DFT results

[rVV10] copper cobalt tin sulfide (Cu2CoSnS4) in I-42m (remark: in its own antiferromagnetic order): net magnetic moment = 0.00 μB/formula unit
[r²SCAN] V8Ga in Fmmm: net magnetic moment = 1.51 μB/formula unit
[r²SCAN+rVV10] Mg4GeTe5 in I-4: net magnetic moment = 0.00 μB/formula unit
[HSE06+D3] CsLiZn3Al2Te7 in P2221: net magnetic moment = 0.00 μB/formula unit
[r²SCAN] CoBe3 in P63/mmc: net magnetic moment = 0.00 μB/formula unit
[rev-vdW-DF2] BaCoNi3O8 in R-3m: net magnetic moment = 0.89 μB/formula unit
[r²SCANh] KAgReCl6 in P312 (remark: another spin order may be lower): net magnetic moment = 3.00 μB/formula unit
[r²SCAN+rVV10] Cs2Pt3Se4 in Fmmm: net magnetic moment = 0.00 μB/formula unit
[r²SCANh] BaPb2TeO6 in R-3: net magnetic moment = 0.00 μB/formula unit
[HSE06+D3] Pb3LaO4I in Cmcm: net magnetic moment = 0.00 μB/formula unit
[r²SCAN] SrPd2Ag3 in Cmmm: net magnetic moment = 0.00 μB/formula unit
[r²SCAN+rVV10] C5H4O3N2S2 in P-1: net magnetic moment = 0.00 μB/formula unit
[r²SCAN+rVV10] thallium hexafluorophosphate (TlPF6) in R-3: net magnetic moment = 0.00 μB/formula unit
[r²SCAN] sodium lutetium sulfide (NaLuS2) in R-3m: net magnetic moment = 0.00 μB/formula unit
[r²SCAN+rVV10] CsHgScS3 in Cmcm: net magnetic moment = 0.00 μB/formula unit
[HSE] vanadium ditelluride (VTe2) in P-3m1 (remark: other calculations of this phase find no net moment): net magnetic moment = 1.56 μB/formula unit
[r²SCAN] Fe12Pd4N3 in Pmm2: net magnetic moment = 35.52 μB/formula unit
[rev-vdW-DF2] MoVP2I2 in P-6m2 (remark: doubtful; another spin order may be lower): net magnetic moment = 2.13 μB/formula unit
[r²SCAN+rVV10] Ta3NbSe2 in P4mm: net magnetic moment = 0.00 μB/formula unit
[r²SCAN] SrY2Ga2 in P4/mbm: net magnetic moment = 0.00 μB/formula unit
[r²SCANh] GaAlP2 in R3m: net magnetic moment = 0.00 μB/formula unit
[r²SCAN+rVV10] Ca3Cu3AsP2 in P63/mmc: net magnetic moment = 0.00 μB/formula unit
[r²SCAN] Hf6NiGaSb in P-6: net magnetic moment = 0.00 μB/formula unit
[r²SCAN] PdNi4 in I4/mmm: net magnetic moment = 3.34 μB/formula unit
[r²SCAN] TmHf3Ni4 in Pm (remark: 4f moments left out): net magnetic moment = 0.00 μB/formula unit
[r²SCAN] CsNi(CN)2 in C2/m (remark: the magnetic order is undecided): net magnetic moment = 1.00 μB/formula unit
[r²SCAN] LaCoGe in P4/nmm (remark: doubtful: it relaxed to a cell whose proportions differ from the given one's by over 8%; other calculations of this phase find no net moment): net magnetic moment = 1.41 μB/formula unit
[r²SCAN] LuRu3B2 in P6/mmm: net magnetic moment = 0.00 μB/formula unit
[vdW-DF2] TiV2MoO6 in R3 (remark: doubtful; other calculations of this phase find no net moment): net magnetic moment = 2.07 μB/formula unit
[r²SCAN] YBeAlO4 in Pnma: net magnetic moment = 0.00 μB/formula unit
[optB88-vdW] PbCoC2O6 in R-3m (remark: another spin order may be lower): net magnetic moment = 3.0 μB/formula unit
[r²SCAN] W2IrAl2 in I4/mmm: net magnetic moment = 0.00 μB/formula unit